Computed values

| crystal | symmetry | system | measured | functional | remark | result |
|---|---|---|---|---|---|---|
| CoZnAs<sub>2</sub>O<sub>7</sub> | P2<sub>1</sub>/c | - | - | r2SCAN+U | - | As 4p electron count per atom (filled states) 1.2; occupied As 4p band centre relative to the VBM -5.67 eV; O 2p electron count per atom (filled states) 5.1; occupied O 2p band centre relative to the VBM -3.36 eV |
| C<sub>2</sub>Cl<sub>4</sub>N<sub>3</sub>Bi | Cmcm | - | - | rVV10 | - | min. optical phonon freq. at Γ (imag. as negative) -108.5 cm-1 |
| La<sub>4</sub>AsP<sub>2</sub>S | Imma | - | - | r2SCAN+rVV10 | - | Fermi-level DOS projected onto La 5d orbitals (per eV per La atom) 0.37; Fermi-level DOS projected onto La 4f orbitals (per eV per La atom) 0.051; Fermi-level DOS projected onto As 4s orbitals (per eV per As atom) 0.001; Fermi-level DOS projected onto As 4p orbitals (per eV per As atom) 0.076; Fermi-level DOS projected onto P 3p orbitals (per eV per P atom) 0.058; Fermi-level DOS projected onto S 3p orbitals (per eV per S atom) 0.036 |
| Sn<sub>2</sub>AgLiBr<sub>6</sub> | R3 | - | - | DFT-HSE06 | - | calculated bandgap energy 3.39 eV |
| Zn<sub>2</sub>BePbS<sub>4</sub> | P3m1 | lattice fixed to that of PbBeZn<sub>2</sub>Se<sub>4</sub> | - | DFT-PBEsol | doubtful: the gap is so narrow that the bands may be inverted | hole conductivity effective mass (directional harmonic mean) 0.511 m_e |
| Sn<sub>4</sub>GeS<sub>5</sub> | I4 | - | - | DFT-r2SCAN | has imaginary modes | softest phonon mode frequency (negative if unstable) -106 cm-1; frequency of the highest phonon mode 256 cm-1; maximum ω<sub>LO</sub>(Γ) 246 cm-1 |
| W<sub>4</sub>V<sub>3</sub>Nb | P4/mmm | - | - | DFT-r2SCAN | - | plasma frequency 7.28 eV; RMS Fermi velocity 6.24 ×10⁵ m/s; λ × ρ<sub>0</sub> 6.53 ×10⁻¹⁶ Ω m²; ħω_p,min 7.21 eV; maximum Drude plasma frequency 7.41 eV; ρλ product along the best axis 6.49 ×10⁻¹⁶ Ω m² |
| Ga<sub>2</sub>Pt<sub>9</sub>Co | P4/mmm | - | - | DFT-r2SCAN | - | saturation magnetization 0.24 T; spin polarization P at the Fermi energy 9 % |
| Pt<sub>2</sub>Sb | Pnma | - | - | DFT-r2SCAN | - | magnetization M 0.00 Bohr magnetons per atom |
| NiFe<sub>3</sub>Na<sub>4</sub>As<sub>4</sub> | P-42m | - | - | DFT-r2SCAN | - | largest atom-resolved magnetic moment 3.05 μ_B; saturation magnetization 0.00 T; magnetic energy difference ΔE = E<sub>other</sub> − E<sub>FM</sub> (lowest-energy other order) -206 meV per magnetic atom |
| RuNiF<sub>6</sub> (01-12) | R-3 | terminated by half a layer of F over 2 F, NiRu, 2 F, 2 F and 2 F, from the bulk band edges | - | r2SCAN+U | - | E<sub>vac</sub> − E<sub>CBM</sub> 6.80 eV |
| InCa<sub>6</sub>O<sub>8</sub> | Fm-3m | - | - | DFT-r2SCAN | - | bare Drude plasma energy 0.79 eV; position of the lowest plasmon resonance 0.67 eV; width of the transparent window on the high-energy side of the plasmon 0.00 eV; opaque-surface solar absorptance α<sub>sol</sub> 90 %; visible light transmittance of a 10 nm film 85 %; mean ε2 over 800–2500 nm (interband only, no Drude term) 1.1 |
| Pn-3m Cu<sub>2</sub>O(111) on a Pnma SrZnO<sub>2</sub>(001) substrate | - | - | - | r2SCAN+rVV10 with HSE06 band edges | - | barrier height for holes going from Cu<sub>2</sub>O to SrZnO<sub>2</sub> 1.81 eV; barrier height for electrons going from SrZnO<sub>2</sub> to Cu<sub>2</sub>O -0.09 eV |
| GaRuHf | P-62m | - | - | DFT-r2SCAN | - | interband contribution to ε<sub>2</sub> at 3 eV 19; interband contribution to ε<sub>2</sub> at 5 eV 10 |
| Bi<sub>2</sub>S<sub>2</sub>BrI | Pmm2 | - | - | r2SCAN+D4+SOC | - | average volume per atom 33.4 Å^3/atom |
| Pu<sub>2</sub>Na<sub>3</sub>SbSe<sub>6</sub> | C2/m | - | - | r2SCAN+rVV10 | - | d<sub>NN</sub>(Sb–Se) 2.88 Å; d<sub>NN</sub>(Pu–Se) 2.92 Å; d<sub>NN</sub>(Na–Se) 2.99 Å |
| SnIn<sub>4</sub>Te<sub>7</sub> | Pmn2<sub>1</sub> | - | - | r2SCAN+rVV10 | - | ΔE<sub>hull</sub> 37 meV per atom; atomization energy per atom 2.99 eV per atom; calculated density 5.40 g/cm³; formation energy per atom including spin-orbit coupling -0.355 eV per atom |
| rock-salt yttrium bismuthide | - | - | - | r2SCAN+rVV10 | - | average energy of a set of vacancies 2.72 eV |
| Cd<sub>2</sub>AsSe<sub>4</sub>F | P1 | - | - | r2SCAN+rVV10 | - | calculated density 5.02 g/cm³; signed distance to the hull of all other phases (positive above) 108 meV per atom; atomization energy per atom 2.86 eV per atom |
| CuTa<sub>2</sub>O<sub>6</sub> (copper(II) tantalate) | C2/m | - | CuTa2O6 (phase not stated): band gap 2.4 eV | DFT-HSE06 | - | calculated smallest direct band-gap energy E<sub>g</sub>,dir 3.79 eV; calculated SOC-corrected band gap 3.71 eV |
| BaSiP<sub>2</sub>O<sub>8</sub> | C2/m | - | - | DFT-r2SCAN | - | average vibrational frequency of the barium atoms 96 cm-1; average vibrational frequency of the silicon atoms 505 cm-1; average vibrational frequency of the phosphorus atoms 665 cm-1; average vibrational frequency of the oxygen atoms 549 cm-1 |
| L21 GaFeNi<sub>2</sub> | - | - | - | DFT-r2SCAN | - | Fermi-level DOS projected onto Ni 3d orbitals (per eV per Ni atom) 0.91; Fermi-level DOS projected onto Fe 3d orbitals (per eV per Fe atom) 1.24; Fermi-level DOS projected onto Ga 4s orbitals (per eV per Ga atom) 0.048; Fermi-level DOS projected onto Ga 4p orbitals (per eV per Ga atom) 0.37 |
| TaNb5 | Cmmm | - | - | DFT-r2SCAN | - | compression modulus 180 GPa |
| CsK2AuO | P4/mmm | - | - | r2SCAN+rVV10 | - | ΔE<sub>hull</sub> 74 meV per atom; atomization energy per atom 2.64 eV per atom; calculated density 4.53 g/cm³; formation energy per atom including spin-orbit coupling -0.758 eV per atom |
| Mg<sub>3</sub>Ba<sub>2</sub>F<sub>10</sub> | C2/m | S<sub>F</sub>, 4i site at (0.37, 0, 0.26) | - | r2SCAN with HSE06 band edges | further charges may be stable | ZPL position for electron capture by a center of charge 0 4.84 eV; Franck-Condon shift d<sub>FC</sub> for capture of an electron by a center of charge 0 1.34 eV; mean phonon energy of the q → q − 1 electron-capture transition with q = 0 46 meV; lower bound on the electron–phonon coupling strength (Huang–Rhys S) for electron capture at defect charge 0 29.0; vertical emission energy for radiative electron capture by the 0 state 3.50 eV |
| C<sub>12</sub>H<sub>16</sub>N<sub>2</sub>O<sub>5</sub>S | P-1 | - | - | r2SCAN+rVV10 | - | ΔE<sub>hull</sub> 167 meV per atom; atomization energy per atom 4.73 eV per atom; calculated density 1.51 g/cm³ |
| ReRbCl<sub>6</sub> | C2/c | - | - | DFT-r2SCAN | - | T<sub>C</sub> 162 K; T<sub>MF</sub> 224 K; Θ<sub>CW</sub> 224 K; magnon energy bandwidth 84 meV |
| R-3m LiPb(10-11)/P6<sub>3</sub>mc CdS(11-20) | - | - | - | r2SCAN+rVV10 | this method failed a lab check: work of separation | W<sub>sep</sub> 0.95 J m⁻² |
| Sr2CuO2Br2 | I4/mmm | - | - | r2SCAN+D3 | - | heat of formation -2.22 eV per atom |
| NiCa<sub>4</sub>O<sub>5</sub> (3 1 -2) | C2/m | - | - | DFT-r2SCAN | - | E<sub>vac</sub> − E<sub>VBM</sub> 3.86 eV |
| SnPtPdSc | F-43m | - | - | DFT-r2SCAN | - | plasma frequency 5.05 eV; RMS Fermi velocity 6.46 ×10⁵ m/s; λ × ρ<sub>0</sub> 12.9 ×10⁻¹⁶ Ω m² |
| CoPdAgIn | Pmmm | - | - | MACE-MPA-0 (machine-learned potential) | - | heat of formation 0.01 eV per atom |